Within G₀W₀@r²SCAN, with spin-orbit coupling where it matters, at 300 K, SnGa2MgN4 in No. 121 is found to have a p-type DOS effective mass m_d* at the G₀W₀ level of 2.01 m_e.

Within G₀W₀@r²SCAN, with spin-orbit coupling where it matters, at 300 K, kyanite-type Al2GeO5 (start: r²SCAN, carriers: holes) is found to have a p-type DOS effective mass m_d* at the G₀W₀ level of 4.35 m_e.

Within G₀W₀@r²SCAN, with spin-orbit coupling where it matters, at 300 K, InScTe3 in No. 36 (start: r²SCAN, carriers: holes) is found to have a p-type DOS effective mass m_d* at the G₀W₀ level of 0.41 m_e.